| Compound | Symmetry | Case | Theory | Work function Φ [eV] |
|---|---|---|---|---|
| Nb6SbTe(110) surface | Pm-3 | outermost layer SbTe, subsurface 2 Nb | DFT-r2SCAN | 4.24 |
| Sr2Y3Te6(131) surface | C2/m | - | r2SCAN+rVV10 | 3.06 |
| beta-palladium hydride(331) surface | - | outermost layer Pd, subsurface H | DFT-r2SCAN | 5.14 |
| La4RuAu3 | Pm | (010) surface, ending in La2Au2 over La2RuAu | DFT-r2SCAN | 3.10 |
| Ca13Al14(110) surface | C2/m | outermost layer half a layer of CaAl2, subsurface Ca | DFT-r2SCAN | 2.83 |
| CaMnFeP2(001) surface | I-4m2 | outermost layer Ca, subsurface P | DFT-r2SCAN | 2.52 |
| Sr2AuAl7(100) surface | P4mm | outermost layer SrAl4, subsurface SrAuAl3 | DFT-r2SCAN | 3.68 |
| WPt3 | P63/mmc | (10-10) surface, 9.5 Å film | DFT-PBEsol | 5.47 |